Simulation summary

compound; space group; method; result
LiCrSi2O6; C2/c; r2SCAN with spin–orbit coupling; Cr orbital magnetic moment (spin quantization axis along b) -0.026 μB
Sc4Mg; I4/mmm; r2SCAN; "abs. cross section per particle volume (small sphere in water, 400–700 nm) 24 μm²/μm³; abs. cross section per particle volume (small sphere in water, 700–1350 nm) 7.1 μm²/μm³"
rhombohedral Rb3Bi3US8; #166; HSE06; calculated Eg (direct) 2.42 eV
tetragonal ScIrGaAl4; #123; r2SCAN; "Vzz(Sc) -1.02 ×10²¹ V/m²; asymmetry parameter η of the Sc EFG tensor 0.00; absolute value of eQV_zz/h at the scandium nucleus 5.43 MHz; max. NQR freq. (Sc) 1.16 MHz; Vzz(Ga) 2.33 ×10²¹ V/m²; asymmetry parameter η of the Ga EFG tensor 0.00"